First-principles data

Measurements on NaNO2 (Imm2) find a heat capacity of 69 J/(mol K) (orthorhombic, 298 K). r²SCAN gives ferroelectric sodium nitrite (NaNO2) an isochoric molar heat capacity at 50 K of 19.2 J/(mol K), an isochoric molar heat capacity at 100 K of 47.2 J/(mol K), an isochoric molar heat capacity at 200 K of 66.8 J/(mol K), an isochoric molar heat capacity at 298 K of 74.0 J/(mol K), an isochoric molar heat capacity at 600 K of 87.2 J/(mol K) and an isochoric molar heat capacity at 1000 K of 94.0 J/(mol K).
r²SCAN gives olivine-type lithium magnesium phosphate (LiMgPO4) an isochoric molar heat capacity at 50 K of 7.7 J/(mol K), an isochoric molar heat capacity at 100 K of 37.1 J/(mol K), an isochoric molar heat capacity at 200 K of 86.8 J/(mol K), an isochoric molar heat capacity at 298 K of 114.8 J/(mol K), an isochoric molar heat capacity at 600 K of 151.9 J/(mol K) and an isochoric molar heat capacity at 1000 K of 165.2 J/(mol K).
r²SCAN predicts that benitoite-type BaTiSi₃O₉ has an isochoric molar heat capacity at 50 K of 36 J/(mol K), an isochoric molar heat capacity at 100 K of 90 J/(mol K), an isochoric molar heat capacity at 200 K of 175 J/(mol K), an isochoric molar heat capacity at 298 K of 228 J/(mol K), an isochoric molar heat capacity at 600 K of 304 J/(mol K) and an isochoric molar heat capacity at 1000 K of 330 J/(mol K).
r2SCAN+U gives strontium calcium manganese oxide (Sr₃CaMn₂O₈) (space group #99) an isochoric molar heat capacity at 50 K of 38 J/(mol K), an isochoric molar heat capacity at 100 K of 120 J/(mol K), an isochoric molar heat capacity at 200 K of 231 J/(mol K), an isochoric molar heat capacity at 298 K of 281 J/(mol K), an isochoric molar heat capacity at 600 K of 329 J/(mol K) and an isochoric molar heat capacity at 1000 K of 342 J/(mol K).
r2SCAN+rVV10 gives mercury cadmium sulfide (HgCd₂S₃) (space group #9) an isochoric molar heat capacity at 50 K of 57.6 J/(mol K), an isochoric molar heat capacity at 100 K of 93.6 J/(mol K), an isochoric molar heat capacity at 200 K of 128.4 J/(mol K), an isochoric molar heat capacity at 298 K of 139.2 J/(mol K), an isochoric molar heat capacity at 600 K of 147.0 J/(mol K) and an isochoric molar heat capacity at 1000 K of 148.8 J/(mol K).
r2SCAN+rVV10 gives lanthanum aluminum oxide (La₃AlO) (space group #221) an isochoric molar heat capacity at 50 K of 47.5 J/(mol K), an isochoric molar heat capacity at 100 K of 83.0 J/(mol K), an isochoric molar heat capacity at 200 K of 108.5 J/(mol K), an isochoric molar heat capacity at 298 K of 116.5 J/(mol K), an isochoric molar heat capacity at 600 K of 122.5 J/(mol K) and an isochoric molar heat capacity at 1000 K of 124.0 J/(mol K).
r²SCAN predicts that TbGa₃ intermetallic (space group #194) has an isochoric molar heat capacity at 50 K of 38.0 J/(mol K), an isochoric molar heat capacity at 100 K of 74.0 J/(mol K), an isochoric molar heat capacity at 200 K of 92.0 J/(mol K), an isochoric molar heat capacity at 298 K of 96.4 J/(mol K), an isochoric molar heat capacity at 600 K of 98.8 J/(mol K) and an isochoric molar heat capacity at 1000 K of 99.6 J/(mol K).
r2SCAN+U gives CuNiP₂O₇ (space group #5) an isochoric molar heat capacity at 50 K of 30 J/(mol K), an isochoric molar heat capacity at 100 K of 75 J/(mol K), an isochoric molar heat capacity at 200 K of 141 J/(mol K), an isochoric molar heat capacity at 298 K of 180 J/(mol K), an isochoric molar heat capacity at 600 K of 238 J/(mol K) and an isochoric molar heat capacity at 1000 K of 258 J/(mol K).